Calculations on NaSbI₄ in C2/m, #12 with r²SCAN+rVV10 yield a calculated least direct gap with spin-orbit coupling of 1.47 eV.
Calculations on ZnMn2GeO6 in R3 with r²SCAN+U yield a mean Bader charge (Zn) of 1.37 e, a mean Bader charge (Mn) of 1.80 e, a mean Bader charge (Ge) of 2.51 e and a mean Bader charge (O) of -1.25 e.